compound & space group & case & functional & lattice parameter along the a axis [Å] & c-axis length [Å] & D_calc [g/cc] & nearest-neighbor distance averaged over all atoms [Å] & smallest first-neighbour distance of tantalum [Å] & maximum first-shell bond length around tantalum [Å] \\
\hline
WTaS3Te & P3m1, no. 156 & ε_[1-100] = +3%, uniaxial & r2SCAN+D3(BJ) & 3.404 & 12.59 & 7.879 & 2.491 & 2.468 & 2.500 \\